Calculated properties

1. SnRh$_{2}$Ca$_{2}$ in C2/c: DFT-r2SCAN V$_{zz}$ at the Sn nucleus -13.2 ×10²¹ V/m², (V$_{xx}$ − V$_{yy}$)/V$_{zz}$ at the Sn site 0.22
2. Sr$_{8}$AsN$_{4}$ in C2/m: r²SCAN+rVV10 V$_{zz}$ at the As nucleus -17.1 ×10²¹ V/m², (V$_{xx}$ − V$_{yy}$)/V$_{zz}$ at the As site 0.05, absolute value of the nuclear quadrupole coupling constant of arsenic 128 MHz, highest zero-field quadrupole resonance frequency of the As nuclei 64.2 MHz
3. C$_{12}$H$_{17}$NO$_{4}$ in P$\bar{1}$: r²SCAN+rVV10 V$_{zz}$ at the N nucleus -3.44 ×10²¹ V/m², (V$_{xx}$ − V$_{yy}$)/V$_{zz}$ at the N site 0.82, absolute value of the nuclear quadrupole coupling constant of nitrogen 1.70 MHz, highest zero-field quadrupole resonance frequency of the N nuclei 1.62 MHz
4. RaPb2BrF5 in P4/nmm: DFT-r2SCAN V$_{zz}$ at the Ra nucleus -5.55 ×10²¹ V/m², (V$_{xx}$ − V$_{yy}$)/V$_{zz}$ at the Ra site 0.00, V$_{zz}$ at the Br nucleus -3.03 ×10²¹ V/m², (V$_{xx}$ − V$_{yy}$)/V$_{zz}$ at the Br site 0.00, absolute value of the nuclear quadrupole coupling constant of bromine 22.6 MHz, highest zero-field quadrupole resonance frequency of the Br nuclei 11.3 MHz